Computed values

| crystal | symmetry | system | method | remark | result |
|---|---|---|---|---|---|
| CrWO4 | Cmmm | - | r2SCAN+U | - | specific heat at 300 K 0.363 J/(g K) |
| Pd₁₅CuZn₄ | P4/mmm | - | r²SCAN | - | theoretical band gap 0.0 eV |
| alpha-quartz SiO2 | P3221 | As on Si's site next to interstitial H | r²SCAN | As_Si–H_i(+2) is lower with its parts further apart | metastable transition level above valence band (+2/+1) 1.25 eV |
| NaGaCl4 | P212121 | holes | HSE06 with spin–orbit coupling | The holes are so heavy that they may hop rather than move in bands, which the calculation assumes | Seebeck coefficient at 600 K (doping 1e+18 per cm³) 794 μV/K; Seebeck coefficient at 600 K (doping 1e+19 per cm³) 596 μV/K; Seebeck coefficient at 600 K (doping 1e+20 per cm³) 398 μV/K; Seebeck coefficient at 600 K (doping 1e+21 per cm³) 204 μV/K |
| ScRuPdZn | Pmmm | 99Ru nuclear gamma resonance (NGR) spectrum | r²SCAN | - | isomer shift against Ru metal (Ru) -0.43 mm/s; quadrupole coupling (Ru) 0.46 mm/s; field gradient Vzz (Ru) 5.91 ×10²¹ V/m²; field gradient's asymmetry (Ru) 0.91 |
| Pt₂P | Cmc2₁ | - | r²SCAN | - | reflectance (450 nm) 48 %; reflectance (550 nm) 53 %; reflectance (633 nm) 55 %; reflectance (650 nm) 56 % |
| Dy₃S₂Cl₅ | Pnma | - | r2SCAN shifted to the HSE06 gap | - | refractive index at long wavelengths 2.10; electronic permittivity 4.40; refractive index at 589 nm 2.16; birefringence at long wavelengths 0.084; birefringence at 589 nm 0.100; Abbe number 24 |
| Pb3SnO5 | P21 | (101) surface | r2SCAN+rVV10 | - | surface ionization energy 5.7 eV |
| MnTiVSe₄ | Cm | at 600 K | r²SCAN | - | cubic forces at classical thermal displacements percent of harmonic 26; four phonon percent of heat carrying phonons scattering 11; tunnelling percent of conductivity 15 |
| Ba₃AlF₉ | Pnma | - | r²SCAN | - | bulk over shear modulus 2.58; longitudinal sound speed 4.12 km/s; transverse sound speed 2.08 km/s; mean sound speed 2.34 km/s; Debye temperature 276 K; minimum lattice thermal conductivity 0.73 W/(m K) |
| V₂P₂O₇ | C2/m | - | r2SCAN+U | - | electron mass (at 5° from [10−1]) 0.44 m_e; electron mass (along b) 0.72 m_e; electron mass (at 26° from the normal to the ab plane) 0.85 m_e |
| NaInBiSb₃ | Pnma | - | r²SCAN | - | formation energy -0.2 eV per atom |
| Bi₆TiO₈(PO₄)₂ | C2 | - | r²SCAN | - | electron Frohlich coupling 6.77; mean longitudinal polar phonon 52 meV |
| KNdS₂ | R-3m | - | r2SCAN+rVV10 and r2SCAN | - | strongest infrared line 176 cm-1; strongest infrared line's intensity 1211 km/mol; total infrared intensity 1529 km/mol; highest polar longitudinal frequency 296 cm-1 |
| C₁₆H₁₃NO₅S₂Se | P2₁ | - | r2SCAN+rVV10 | - | electrons per atom (filled shells, N 2p) 3.1; band centre from the valence band top (filled shells, N 2p) -7.21 eV; electrons per atom (filled shells, Se 4p) 3.5; band centre from the valence band top (filled shells, Se 4p) -3.43 eV; electrons per atom (filled shells, S 3p) 2.5; band centre from the valence band top (filled shells, S 3p) -4.70 eV |
| LaHfPd₆ | P4/mmm | - | r²SCAN | - | electrons per atom (filled shells, Pd 4d) 9.3; band centre from the Fermi level (filled shells, Pd 4d) -3.18 eV |
| Rb₂TlNpS₄ | P2/m | - | r2SCAN+rVV10 | - | net magnetic moment 0.0 μB per atom |
| NaInTiCl₆ | P312 | - | r2SCAN+U+rVV10 | - | theoretical band gap 0.8 eV |
| La₆Pt₁₃Al₄ | Im-3m | - | r²SCAN | - | elastic constant (C11) 172 GPa; elastic constant (C12) 120 GPa; elastic constant (C44) 59.4 GPa |
| ThO₂(110) (fluorite structure) covered by CuPd(110) | - | - | r2SCAN+rVV10 with HSE06 band edges | - | electron barrier 3.48 eV |
| YScRhIr | F-43m | - | r²SCAN | - | mean Bader basin volume (Y) 13.3 Å³; mean Bader basin volume (Sc) 10.4 Å³; mean Bader basin volume (Rh) 22.6 Å³; mean Bader basin volume (Ir) 26.7 Å³ |
| Ti3MnRu4 | P4/mmm | - | r²SCAN | - | states at the Fermi level 0.45 per eV per atom |
| MgZnGeSe₂S₂ | C2 | - | GGA-PBEsol | - | bulk modulus 39 GPa |
| KSc₂F₇ | Cmmm | holes | HSE06 with spin–orbit coupling | The holes are so heavy that they may hop rather than move in bands, which the calculation assumes | Seebeck coefficient at 600 K (doping 1e+18 per cm³) 883 μV/K; Seebeck coefficient at 600 K (doping 1e+19 per cm³) 684 μV/K; Seebeck coefficient at 600 K (doping 1e+20 per cm³) 486 μV/K; Seebeck coefficient at 600 K (doping 1e+21 per cm³) 289 μV/K |